Simulation summary

Q: What does DFT-r2SCAN give for SrAg8Al4 (I4/mmm)?
A: The L* is 85, the a* (CIELAB colour) is 2, the colour coordinate b* is 2 and the CIE 1976 a,b chroma is 3.

Q: What does r²SCAN+rVV10 give for Sc5Te6 (C2/m)?
A: The L* is 59, the a* (CIELAB colour) is -3, the colour coordinate b* is -4 and the CIE 1976 a,b chroma is 5.

Task: estimate the DFT-r2SCAN result for PdAu2Zn (P4/mmm).
Answer: L* 83, a* (CIELAB colour) -1, colour coordinate b* 8 and CIE 1976 a,b chroma 8

Q: What does r²SCAN+rVV10 give for Ca3Zn2Sb4 (C2/m)?
A: The L* is 72, the a* (CIELAB colour) is -1, the colour coordinate b* is -4 and the CIE 1976 a,b chroma is 4.

Task: estimate the DFT-r2SCAN result for BaRh2Zn5 (Immm).
Answer: L* 81, a* (CIELAB colour) 3, colour coordinate b* 4 and CIE 1976 a,b chroma 5

Task: estimate the DFT-r2SCAN result for Zr2AuGa (P4/mmm).
Answer: L* 74, a* (CIELAB colour) 7, colour coordinate b* 3 and CIE 1976 a,b chroma 8

Task: estimate the DFT-r2SCAN result for Chevrel-phase Mo3Te4.
Answer: L* 68, a* (CIELAB colour) 4, colour coordinate b* -4 and CIE 1976 a,b chroma 6

Task: estimate the DFT-r2SCAN result for Hf2ZrSn (P4/mmm).
Answer: L* 75, a* (CIELAB colour) 6, colour coordinate b* -2 and CIE 1976 a,b chroma 6

Q: What does DFT-r2SCAN give for SrYAg10 (Pmmm)?
A: The L* is 90, the a* (CIELAB colour) is -2, the colour coordinate b* is 13 and the CIE 1976 a,b chroma is 13.

Task: estimate the DFT-r2SCAN result for Zr4Au2In5 (P2/m).
Answer: L* 77, a* (CIELAB colour) 1, colour coordinate b* 1 and CIE 1976 a,b chroma 2

Q: What does r²SCAN+rVV10 give for YScSb2 (Pmmn)?
A: The L* is 71, the a* (CIELAB colour) is 1, the colour coordinate b* is 0.00 and the CIE 1976 a,b chroma is 1.

Task: estimate the DFT-r2SCAN result for CrNiRuRh (Pmmm).
Answer: L* 86, a* (CIELAB colour) 0.00, colour coordinate b* -1 and CIE 1976 a,b chroma 1